Calculated properties

RaSr2In6O12 [P-6] was studied in r2SCAN, where its energy above the ground-state hull equals 19 meV/atom, its atomization energy per atom equals 4.73 eV/atom, its density ρ equals 7.35 g/cm3 and its formation energy with SOC equals -2.178 eV/atom.
thallium cadmium neptunium oxide (Tl₃CdNp₂O₉) [P3̄m1, #164] was studied in r²SCAN+U, where its n(Tl 6s) per atom summed over filled states equals 1.7, its normalized first moment of the occupied Tl 6s projected density of states about EF equals -2.74 eV, its n(Tl 6p) per atom summed over filled states equals 0.5, its normalized first moment of the occupied Tl 6p projected density of states about EF equals -2.82 eV, its n(Cd 4d) per atom summed over filled states equals 9.9 and its normalized first moment of the occupied Cd 4d projected density of states about EF equals -6.39 eV.
Within r²SCAN+rVV10, lithium iron fluoride (LiFeF₄) [Cmmm, #65] (+1.6% uniaxial strain along [100]) is found to have a calculated energy band gap of 2.10 eV.
Within r2SCAN, EuPdPt intermetallic [Imma, #74] is found to have an unscreened Drude plasma frequency ħω_p of 3.32 eV, a lowest bare plasma energy over all polarisations of 2.87 eV, a first (lowest) plasmon energy of 23.92 eV, a −Re(ε)/Im(ε) at a wavelength of 633 nm of 0.02, a solar absorptance at zero transmittance of 42 % and a T_lum (film thickness 10 nm) of 20 %.
Within r²SCAN+SOC, hafnium zirconium nickel antimonide (Hf₂ZrNi₄Sb₄) [I4̄2m, #121] (remark: The undoped crystal's own electrons and holes change the coefficient by 10 μV/K or more up to 10¹⁸ per cm³ at 600 K and up to 10¹⁹ at 900 K, and the second set's often at heavier doping and lower temperature too. Those values, of which some even have their sign reversed, hang on the gap, and on giving electrons and holes the same relaxation time. HSE06 gives these bands a gap of 0.87 eV) is found to have a Seebeck tensor component Saa at 600 K without doping of 152 uV/K, a Seebeck tensor component Saa at 900 K without doping of -19 uV/K, an intrinsic Scc(600 K) of -414 uV/K and an intrinsic Scc(900 K) of -285 uV/K.
CrSbTe [P2₁3, #198] was studied in r2SCAN, where its elastic constant C11 equals 137 GPa, its elastic constant C12 equals 29.1 GPa and its elastic constant C44 equals 41.2 GPa.
manganese chromium selenide (Mn₃Cr₃Se₈) [R3̄m, #166] was studied in HSE06, where its calculated Eg (one spin channel) equals 2.95 eV.
The (100) surface plane of beryllium zinc selenide (BeZn₃Se₄) [I4̄2m, #121] (8.3 Å film) was studied in PBEsol, where its surface EA equals 4.93 eV.
N_Si at the TiSi(111)/Si(001) interface (1.12×10¹⁴ per cm²) was studied in HSE06 (remark: another sort of site lies lower; an idealized interface; the same calculation in r2SCAN failed its lab check), where its n-type Schottky barrier height equals 0.59 eV and its Schottky barrier height to p-type material, φBp equals 0.56 eV.
C12H4I4O2S4 [P-1] was studied in optPBE-vdW (remark: without LO-TO splitting), where its maximum zone-center phonon frequency (no LO-TO splitting) equals 3135 1/cm.
lithium dysprosium niobium oxide (LiDy₂NbO₆) [R3, #146] was studied in r2SCAN, where its bulk modulus B equals 60 GPa.
CeGd3S6 [P21/m] was studied in r2SCAN, where its energy above the ground-state hull equals 0.0 meV/atom, its atomization energy per atom equals 5.76 eV/atom and its density ρ equals 5.45 g/cm3.
Within HSE06, Sb substituting for Te (site 4 of 6) in Ge3Bi2Te6 [Cm] (1 in 18) is found to have a N(E) within ~0.4 eV of EF of 0.145 states/eV per atom.
Within r2SCAN, Sc₈Zr₂In intermetallic [C2/m, #12] is found to have a n(In 5p) per atom summed over filled states of 3.0 and a normalized first moment of the occupied In 5p projected density of states about EF of -1.84 eV.
Within r2SCAN, magnesium iridium silicide (MgIr₃Si₇) [R3̄c, #167] is found to have a bulk modulus B of 183 GPa.
Within r2SCAN, NaBe4SbO7 [P63mc] is found to have a n(Sb 5s) per atom summed over filled states of 0.7, a DOS-weighted average of E − E_VBM over occupied Sb 5s states of -8.18 eV, a n(Sb 5p) per atom summed over filled states of 1.1, a DOS-weighted average of E − E_VBM over occupied Sb 5p states of -4.82 eV, a n(O 2p) per atom summed over filled states of 5.1 and a DOS-weighted average of E − E_VBM over occupied O 2p states of -2.66 eV.